First-principles data

(1 0 0)-oriented HgCdS$_2$ surface [Pna2$_1$, orthorhombic], 14.3 Å thin film | TASK | calculated smallest direct gap: 1.791 eV
Si(100)/Pd interface | DFT-r2SCAN | interface energy: -3.88 J/m²
V$_2$O$_2$F$_3$ [P$\bar{1}$, triclinic] | DFT-HSE06 | calculated band gap: 2.04 eV
Bi$_2$CaSrCs$_2$ [P$\bar{4}$m2, tetragonal] | r2SCAN+rVV10 | mean Bader charge (Cs): 0.68 e | mean Bader charge (Sr): 1.32 e | mean Bader charge (Ca): 1.36 e | mean Bader charge (Bi): -2.02 e
ScLi$_2$NaBr$_6$ [C2, monoclinic] | r2SCAN+rVV10 | field gradient Vzz (Na): -0.21 ×10²¹ V/m² | field gradient's asymmetry (Na): 0.12 | quadrupole coupling size (Na): 0.518 MHz | highest NQR line (Na): 0.260 MHz | field gradient Vzz (Sc): -0.32 ×10²¹ V/m² | field gradient's asymmetry (Sc): 0.17
indium gallium aluminum antimonide In₄GaAlSb₆ [P3m1], neutral In vacancy (site 1 of 4), vs. pure elements, 36 atoms/cell | PET-MAD-S 1.6+D3(BJ) (machine-learned potential) | formation energy: 2.70 eV
ZnV2Te2O10 [P-1] | DFT-r2SCAN | isochoric specific heat at 298 K: 0.480 J/(g K)
InSbSe [Pm], Sb vacancy, site 1a at 0.2 0 0.39 | r2SCAN+rVV10 with HSE06 band edges | transition level above valence band (0/-1): 0.63 eV | transition level below conduction band (0/-1): 0.72 eV